Simulation summary

compound & symmetry & method & energy relative to the Pmc21 order [meV/atom] \\
\hline
MgCdTe2 & Pmn21 & SevenNet-0+D3(BJ) (machine-learned potential) & -0.403 \\